Simulation summary

Crystal & Symmetry & Method & Result \\
\hline
rhombohedral CdPbPAs & R3m, rhombohedral & PBEsol & unit-cell volume (hexagonal axes) 335.0 Å³; number of atoms in the cell 12; volume per atom 27.92 Å³ \\
hexagonal CsZnSb & P-6m2, hexagonal & LAK & unit-cell volume (Z = 1) 114.9 Å³; volume per atom 38.32 Å³ \\
rhombohedral ZrNb4C2N3 & R-3m, rhombohedral & PET-MAD-S 1.6 (machine-learned potential) & conventional cell volume (hexagonal axes, 30 atoms) 340.8 Å³ \\
monoclinic CsKGe2H6 & Pm, monoclinic & LDA & unit-cell volume (10 atoms) 167.8 Å³; volume per atom 16.78 Å³ \\
tetragonal Sr2ZnO2ClBr & I4mm, tetragonal & PBEsol & volume of the conventional unit cell (14 atoms) 260.1 Å³; volume per atom 18.58 Å³ \\
double perovskite Ba2CaTeO6 & - & r²SCAN+rVV10 & cell volume (Z = 4) 588.0 Å³ \\
trigonal CrSe2 & P-3m1, trigonal & r²SCAN+rVV10 & conventional cell volume 60.79 Å³; number of atoms in the cell 3; volume per atom 20.26 Å³ \\
orthorhombic Rb2SnO2 & P212121, orthorhombic & PET-OMat-S (machine-learned potential) & unit cell volume 510.8 Å³; number of formula units Z 4; volume per atom 25.54 Å³ \\